Calculated properties

crystal	method	remark	result
Fm-3m TiC(100) on F-43m GaP(110)	r²SCAN+rVV10	this method failed a lab check: work of separation	work of separation per unit area 1.11 J m⁻²
BiOI(001) [P4/nmm] deposited on GaAs(100) [F$\bar{4}$3m]	r²SCAN+rVV10	-	work of separation per unit area 0.34 J m⁻²; minimum atom–atom distance between film and substrate 3.34 Å
Cd(10$\bar{1}$0) [P6$_{3}$/mmc] deposited on Zr$_{3}$Te(100) [I$\bar{4}$]	r²SCAN+rVV10	-	work of separation per unit area 2.03 J m⁻²; minimum atom–atom distance between film and substrate 2.98 Å; contact potential 0.94 eV
CuPd(110) on a Sc$_{2}$O$_{3}$(110) (bixbyite structure) substrate	r²SCAN+rVV10	this method failed a lab check: a work of adhesion's change between two substrates	interface separation energy 1.24 J m⁻²; adhesion work (no more than twice the surface energy of the metal) 1.24 J m⁻²; equilibrium wetting angle θ$_{eq}$ 111 degrees
LiCl(100) [Fm$\bar{3}$m] deposited on NaInS$_{2}$(10$\bar{1}$4) [R$\bar{3}$m]	r²SCAN+rVV10	-	work of separation per unit area 0.234 J m⁻²; minimum atom–atom distance between film and substrate 2.65 Å; interfacial dipole -0.330 eV
I4/mmm Ba2HfS4(001) on Fm-3m LuN(100)	r²SCAN+rVV10	-	work of separation per unit area 0.542 J m⁻²; minimum atom–atom distance between film and substrate 2.95 Å; interfacial dipole -0.534 eV
Au(001) on a B-terminated TiB$_{2}$(0001) (aluminium diboride structure) substrate	r²SCAN+rVV10	-	interface separation energy 2.99 J m⁻²; adhesion work (no more than twice the surface energy of the metal) 2.79 J m⁻²; equilibrium wetting angle θ$_{eq}$ 0 degrees; separation between the metal and substrate slabs 2.06 Å
Hf(0001) on an YF$_{3}$(111) (β-YF3 structure) substrate	r²SCAN+rVV10	this method failed a lab check: a work of adhesion's change between two substrates	interface separation energy 1.28 J m⁻²; adhesion work (no more than twice the surface energy of the metal) 1.28 J m⁻²; equilibrium wetting angle θ$_{eq}$ 114 degrees